First-principles data

δ-Tm₂S₃; r2SCAN meta-GGA; ΔEf -2.4 eV/atom
Ru₂NdGe₂ (I4/mmm, tetragonal); r2SCAN meta-GGA; real part ε1 of the complex permittivity for 633 nm light 4.5; imaginary relative permittivity (2nk) at 633 nm 17
In₃RhSc₈ (P6₃mc, hexagonal); r2SCAN meta-GGA; main component Vzz of the EFG tensor at Rh 3.35 ×10²¹ V/m²; asymmetry parameter η of the Rh EFG tensor 0.00; main component Vzz of the EFG tensor at In 5.20 ×10²¹ V/m²; asymmetry parameter η of the In EFG tensor 0.49; absolute value of the nuclear quadrupole coupling constant of indium 97.1 MHz; position of the highest-frequency peak in the indium NQR spectrum 15.9 MHz
Sn₂Au₃Yb₂ (R3̄m, rhombohedral); r2SCAN meta-GGA; reflectance (λ = 450 nm) 57 %; reflectance (λ = 550 nm) 62 %; reflectance (λ = 633 nm) 58 %; reflectance (λ = 650 nm) 57 %